Compound  Space group  Theory  Result
C10H14B2CdCl4N2O4  P-1  r²SCAN+rVV10  cell volume (Z = 1) 402.6 Å³
BiBa4Sb  I4mm  PET-MAD-S 1.6 (machine-learned potential)  unit cell volume (12 atoms) 524.3 Å³; volume per atom 43.69 Å³